Computed values

PBEsol + SOC predicts that Hf2AlN MAX phase (P63/mmc) has a bulk resistivity at room temperature of 20.0 μΩ-cm.

HSE12s gives SrZnSi (P63/mmc) a lowest q = 0 optical phonon frequency ν_opt (minus sign if imaginary) of 90.40 1/cm.

r2SCAN predicts that Ga₈Al (I4/mmm, #139) has a width of the hyperbolic region of 0.00 eV and an average interband ε₂ between 800 and 2500 nm of 38.

r2SCAN predicts that RaOs2O6 (P212121) has an elastic shear modulus of 71 GPa and an E-modulus of 174 GPa.

PET-OMAD-S (machine-learned potential) predicts that SrLuAgS₃ (Cmcm, #63) has a heat of formation of -1.55 eV atom⁻¹.

PBEsol predicts that ordered CsBaAs₀.₅Sb₀.₅ (P4mm, #99) has a calculated energy gap of 0.90 eV.

r2SCAN+rVV10 gives NiCoS₄ (P2/m, #10) a bulk elastic modulus of 71 GPa.

r2SCAN+rVV10 gives NaTlB₂Br₈ (R3̄, #148) an energy spacing of the two uppermost valence bands of 0.00 eV.

HSE06 predicts that LuCuSi (P6₃mc, #186) (+3% biaxial strain in the (0001) plane) has a lowest q = 0 optical phonon frequency ν_opt (minus sign if imaginary) of 95.13 1/cm.

r2SCAN predicts that Ta4NbRu (Cmmm) has an unscreened Drude ħω_p of 5.70 eV, a lowest bare plasma energy over all polarisations of 4.20 eV, a lowest plasmon energy ħω_pl of 14.75 eV, an αs (opaque sample) of 36 %, a VLT (10 nm film) of 13 % and a width of the hyperbolic region of 0.00 eV.

a dielectric-dependent hybrid + SOC gives the KNb₀.₂₅Ta₀.₇₅O₃/PbTiO₃ heterojunction, (001) orientation, at the in-plane lattice constant of SrTiO₃ (remark: this method failed a lab check: barrier for electrons) a conduction band offset ΔEc (positive if lower in KNb0.25Ta0.75O3) of 0.116 eV.

r2SCAN predicts that LiCuCO3 (Ibca) has an absolute value of the nuclear quadrupole coupling constant of copper of 40.1 MHz, a highest NQR transition frequency for Cu of 20.1 MHz, a zz component of the C electric-field-gradient tensor in its principal axis system of 2.62 ×10²¹ V/m² and a C quadrupolar asymmetry parameter ηQ of 0.02.

WC predicts that CrIr₅ (Cmmm, #65) has an electronic density of states near the Fermi level (within about 0.2 eV) of 0.797 states/eV per atom, a DOS spin polarization near EF of 19.48 % and a maximum local spin moment of 1.312 μ_B.

r2SCAN predicts that Y₂Pd₄Ga₃Ge (P4̄m2, #115) has a Re(ε) at 633 nm of -9.1 and an optical dielectric constant (imaginary part, 633 nm) of 13.

r2SCAN predicts that a neutral Zr-site vacancy in Zr₅NiSb₃ (P6₃/mcm, #193) (site 4d at 1/3 2/3 0, Zr-rich) has an energy of formation with atoms fixed at their unrelaxed positions of 1.51 eV and a Δμ_tot of 0.0 μ_B.

LDA gives CsGeO₆Cl (P312, #149) a CBM effective mass of 0.70 m_0.

r2SCAN predicts that Nb₅Ge₃ (I4/mcm, #140) has a net magnetic moment μ of 0.00 μ_B/atom.

r2SCAN gives La₃TaO₇ (P1̄, #2) a number of electrons in occupied 5d states per La atom of 1.1, a DOS-weighted average of E − E_VBM over occupied La 5d states of -2.00 eV, a number of electrons in occupied 4f states per La atom of 0.2, a DOS-weighted average of E − E_VBM over occupied La 4f states of -0.98 eV, a number of electrons in occupied 5d states per Ta atom of 2.3 and a DOS-weighted average of E − E_VBM over occupied Ta 5d states of -3.25 eV.

LDA predicts that In₂GaF₅ (I4mm, #107) (+2% uniaxial strain along [110]) has a lowest q = 0 optical phonon frequency ν_opt (minus sign if imaginary) of 31.32 1/cm.

r2SCAN + SOC gives YAgMgTe₃ (P2₁/m, #11) a spin splitting ΔEVB of 0.00 meV, a spin-splitting coefficient αVB of 0.00 eV Å, a spin splitting of the conduction band of 0.00 meV and a spin-splitting coefficient α for conduction electrons of 0.00 eV Å.

LDA predicts that ordered LiIn₀.₅Al₀.₅Se₂ (I4̄, #82) has an average volume per atom of 23.5 Å3/atom.

r2SCAN gives Y₂Mg₃Ga₂ (C2/m, #12) a width of the hyperbolic region of 0.00 eV and an average interband ε₂ between 800 and 2500 nm of 34.

r2SCAN+rVV10 gives Hg₁₂Sn (Im3̄, #204) a net magnetic moment μ of 0.00 μ_B/atom.

r2SCAN+rVV10 predicts that ZnInSb2 (I-42d) has a normalized first moment of the occupied Sb 5s projected density of states about EF of -8.84 eV, a number of electrons in occupied 5p states per Sb atom of 3.8 and a normalized first moment of the occupied Sb 5p projected density of states about EF of -2.01 eV.